At the r²SCAN+rVV10 level, platinum triiodide [C2/c] shows a splitting of the top two valence bands of 0.01 eV.
According to r²SCAN+rVV10, K8HBr3Cl4 [R-3m] has a splitting of the top two valence bands of 1.61 eV.
According to r²SCAN+rVV10, SrCaS2 [R-3m] has a splitting of the top two valence bands of 0.00 eV.
At the r²SCAN+rVV10 level, C14H15N3S [P-1] shows a splitting of the top two valence bands of 0.01 eV.
According to DFT-r2SCAN, Na2HoSbS4 [P2/m] has a splitting of the top two valence bands of 1.54 eV.
According to r²SCAN+rVV10, C3H4N8O4 [P-1] has a splitting of the top two valence bands of 0.01 eV.
According to r²SCAN+rVV10, ammonium heptafluoroprotactinate [P2_1/c] has a splitting of the top two valence bands of 0.00 eV.
According to DFT-r2SCAN, YAg2GaS4 [P1] has a splitting of the top two valence bands of 0.33 eV.
At the r²SCAN+rVV10 level, ZnInGaTe2Se2 [P1] shows a splitting of the top two valence bands of 0.04 eV.
According to r²SCAN+rVV10, HgICl2 [P-1] has a splitting of the top two valence bands of 1.28 eV.
According to r²SCAN+rVV10, C17H16N2 [P-1] has a splitting of the top two valence bands of 0.06 eV.
According to DFT-r2SCAN, Na5SrCl7 [Cmcm] has a splitting of the top two valence bands of 0.00 eV.
According to DFT-r2SCAN, Ba2Hg(BO3)2 [C2/m] has a splitting of the top two valence bands of 0.42 eV.
At the DFT-r2SCAN level, Rb4MgU3O12 [Im-3m] shows a splitting of the top two valence bands of 0.00 eV.
At the DFT-r2SCAN level, CsUO3Cl [P2_1/m] shows a splitting of the top two valence bands of 0.32 eV.
At the r²SCAN+rVV10 level, C11H18O4 [P-1] shows a splitting of the top two valence bands of 0.00 eV.
At the DFT-r2SCAN level, RbRh5S8 [C2/m] shows a splitting of the top two valence bands of 0.16 eV.
At the r²SCAN+rVV10 level, C16H18FN [C2] shows a splitting of the top two valence bands of 0.10 eV.
At the DFT-r2SCAN level, K2NiF4-type rubidium tetrafluorozincate shows a splitting of the top two valence bands of 0.07 eV.
According to r²SCAN+rVV10, CsVOCl4 [C2] has a splitting of the top two valence bands of 0.35 eV.
At the r²SCAN+rVV10 level, Sr4Sn2Se9 [Pbam] shows a splitting of the top two valence bands of 0.00 eV.
At the DFT-r2SCAN level, spinel zirconium(IV) nitride shows a splitting of the top two valence bands of 0.00 eV.
At the DFT-r2SCAN level, lithium thioantimonite [Pna2_1] shows a splitting of the top two valence bands of 0.00 eV.
According to DFT-r2SCAN, PbNpBO6 [C2] has a splitting of the top two valence bands of 0.60 eV.
According to r²SCAN+rVV10, Sr2AuP [R-3m] has a splitting of the top two valence bands of 0.00 eV.
According to DFT-r2SCAN, double perovskite Ca2ScNbO6 has a splitting of the top two valence bands of 0.00 eV.
At the DFT-r2SCAN level, AcHF4 [Cmcm] shows a splitting of the top two valence bands of 0.00 eV.
At the r²SCAN+rVV10 level, Na6PbI8 [Fm-3m] shows a splitting of the top two valence bands of 0.44 eV.
According to DFT-r2SCAN, Li2U3V2O15 [I4_1/amd] has a splitting of the top two valence bands of 0.00 eV.
According to r²SCAN+rVV10, C14H18Br2I2N2 [P-1] has a splitting of the top two valence bands of 0.04 eV.
According to r²SCAN+rVV10, K2TlPaTe4 [P2/m] has a splitting of the top two valence bands of 0.49 eV.
At the r²SCAN+rVV10 level, barium iodide [P-62m] shows a splitting of the top two valence bands of 0.00 eV.